| Compound | Space group | Case | Method | Remark | Result | lab value |
|---|---|---|---|---|---|---|
| AgCu2PSe4 | I-42m | Tb on Ag's site | r²SCAN with HSE06 band edges | further charges may be stable; 4f levels left out | transition level above valence band (+2/+1) 0.62 eV; transition level below conduction band (+2/+1) 0.63 eV; transition level above valence band (+1/0) 0.68 eV; transition level below conduction band (+1/0) 0.58 eV | - |
| BaZn<sub>3</sub>Sn<sub>4</sub>O<sub>12</sub> | Im-3 | N substitutional on O (N<sub>O</sub>) | r²SCAN with HSE06 band edges | - | transition level above valence band (0/-1) 2.14 eV; transition level below conduction band (0/-1) 0.82 eV | - |
| Y<sub>4</sub>Ga<sub>2</sub>O<sub>9</sub> | P2<sub>1</sub>/c | Cl substitutional on O (Cl<sub>O</sub>), 4e Wyckoff site, (x, y, z) = (0.19, 0.01, 0.61) | r²SCAN with HSE06 band edges | - | transition level above valence band (+1/-1) 4.21 eV; transition level below conduction band (+1/-1) 1.12 eV | - |
| Ag2BeSnSe4 | I-4 | Al on Be's site | HSE | - | transition level above valence band (+1/0) 1.42 eV; transition level below conduction band (+1/0) 0.02 eV | - |
| Si | - | P-S pair (P<sub>Si</sub>–S<sub>Si</sub>) | HSE | - | transition level above valence band (+1/0) 1.06 eV; transition level below conduction band (+1/0) 0.08 eV | - |
| amorphous Ga2O3 | - | interstitial N, mean over sites | HSE | this method failed its lab check; a learned potential made the glass | transition level above valence band (+1/0) 2.25 eV; transition level below conduction band (+1/0) 1.50 eV; transition level above valence band (0/-1) 2.79 eV; transition level below conduction band (0/-1) 0.96 eV; transition level above valence band (-2/-3) 2.62 eV; transition level below conduction band (-2/-3) 1.13 eV | - |
| zinc-blende GaAs | F-43m | As on Ga's site next to interstitial H | HSE | - | transition level above valence band (+1/-1) 1.11 eV; transition level below conduction band (+1/-1) 0.24 eV | - |
| ZnTiF<sub>6</sub> | R-3 | Nb substitutional on Ti (Nb<sub>Ti</sub>) | r²SCAN with HSE06 band edges | further charges may be stable | transition level above valence band (+1/0) 5.16 eV | - |
| orpiment (As<sub>2</sub>S<sub>3</sub>) | - | Ge substitutional on As (Ge<sub>As</sub>), 4e Wyckoff site, (x, y, z) = (0.38, 0.18, 0.01) | HSE | - | transition level above valence band (+1/0) 1.00 eV; transition level below conduction band (+1/0) 1.72 eV; transition level above valence band (0/-1) 1.10 eV; transition level below conduction band (0/-1) 1.62 eV | - |
| NH<sub>4</sub>MgPO<sub>4</sub>·6H<sub>2</sub>O | Pmn2<sub>1</sub> | O vacancy (V<sub>O</sub>) | DD-RSH-CAM | further charges may be stable | transition level above valence band (+2/0) 4.89 eV; transition level below conduction band (+2/0) 4.98 eV | - |
| amorphous SnO2 | - | Cu on Sn's site, mean over sites | HSE | this method failed its lab check; a learned potential made the glass; only 3 of 6 sites gave a value; often metastable | transition level above valence band (-2/-3) 3.94 eV; transition level below conduction band (-2/-3) -1.66 eV | - |
| SrZn<sub>2</sub>(AsO<sub>4</sub>)<sub>2</sub> | P2<sub>1</sub>/c | Mn substitutional on Zn (Mn<sub>Zn</sub>), 4e Wyckoff site, (x, y, z) = (0.43, 0.07, 0.72) | r²SCAN with HSE06 band edges | further charges may be stable | transition level above valence band (+2/+1) 1.06 eV; transition level below conduction band (+2/+1) 4.01 eV; transition level above valence band (+1/-1) 3.41 eV; transition level below conduction band (+1/-1) 1.66 eV | - |
| hexagonal Dy<sub>2</sub>O<sub>3</sub> | - | Ca substitutional on Dy (Ca<sub>Dy</sub>) | r²SCAN with HSE06 band edges | 4f levels left out | transition level above valence band (0/-1) 0.75 eV; transition level below conduction band (0/-1) 5.00 eV | - |
| ordered ZnTe<sub>0.5</sub>Se<sub>0.5</sub> | R3m | H in an interstitial position (H<sub>i</sub>) | DD-RSH-CAM | - | transition level above valence band (+1/-1) 1.11 eV; transition level below conduction band (+1/-1) 0.89 eV | - |
| glassy Al<sub>3</sub>NO<sub>3</sub> | - | F substitutional on O (F<sub>O</sub>), averaged over sites | HSE | this method failed its lab check in oxides; a learned potential made the glass | transition level above valence band (0/-1) 3.41 eV; transition level below conduction band (0/-1) 1.16 eV | - |
| La<sub>5</sub>O<sub>2</sub>NS<sub>4</sub> | C2/m | O vacancy (V<sub>O</sub>), Wyck. 4i, x/a = 0.5, y/b = 0, z/c = 0.09 | r²SCAN with HSE06 band edges | further charges may be stable | transition level above valence band (+2/+1) 1.33 eV; transition level below conduction band (+2/+1) 0.95 eV; transition level above valence band (+1/0) 2.13 eV; transition level below conduction band (+1/0) 0.14 eV | - |
| Cu<sub>2</sub>HfTe<sub>2</sub>S | C2/m | N substitutional on Te (N<sub>Te</sub>), Wyck. 4i, x/a = 0.07, y/b = 0, z/c = 0.79 | HSE | - | transition level above valence band (0/-1) 0.02 eV; transition level below conduction band (0/-1) 0.38 eV | - |
| monoclinic Cu<sub>2</sub>SiS<sub>3</sub> | Cc | P substitutional on Si (P<sub>Si</sub>) | DD-RSH-CAM | - | transition level above valence band (+1/0) 1.01 eV; transition level below conduction band (+1/0) 1.94 eV; transition level above valence band (0/-1) 1.34 eV; transition level below conduction band (0/-1) 1.61 eV | - |
| hexagonal-diamond Ge | P6<sub>3</sub>/mmc | substitutional P impurity (P<sub>Ge</sub>) | r²SCAN with HSE06 band edges | further charges may be stable | transition level above valence band (+1/0) 0.38 eV; transition level below conduction band (+1/0) 0.01 eV | Ge (Fd-3m): defect level below the conduction band = 0.012 eV (for P, shallow donor), defect level below the conduction band = 12 meV (for P, donor ground state) |
| Ba<sub>2</sub>BiInSe<sub>5</sub> | Cmc2<sub>1</sub> | H in an interstitial position (H<sub>i</sub>) | HSE | - | transition level above valence band (+1/-1) 1.46 eV; transition level below conduction band (+1/-1) 0.32 eV | - |
| rhombohedral YOF | R-3m | C on O's site | r²SCAN with HSE06 band edges | further charges may be stable | transition level above valence band (+4/+2) 2.66 eV; transition level below conduction band (+4/+2) 3.99 eV; transition level above valence band (+2/+1) 3.26 eV; transition level below conduction band (+2/+1) 3.38 eV; transition level above valence band (+1/0) 3.43 eV; transition level below conduction band (+1/0) 3.22 eV | - |
| cubic Y2O3 | Ia-3 | Hf on Y's site next to a vacancy of O | PBE0 | - | transition level above valence band (+3/+2) 3.26 eV; transition level above valence band (+2/+1) 4.17 eV; transition level above valence band (+1/0) 5.45 eV; transition level above valence band (0/-1) 5.73 eV; transition level above valence band (-1/-2) 5.94 eV | - |
| HfO<sub>2</sub> | Pca2<sub>1</sub> | Al-Sr pair (Al<sub>Hf</sub>–Sr<sub>Hf</sub>) | r²SCAN | the host may rearrange around Al_Hf–Sr_Hf(-1) | transition level above valence band (-1/-3) 1.01 eV | - |
| Ag<sub>2</sub>BeSnS<sub>4</sub> | I-4 | Be vacancy (V<sub>Be</sub>) | HSE | further charges may be stable | transition level above valence band (0/-2) 0.97 eV; transition level below conduction band (0/-2) 1.11 eV | - |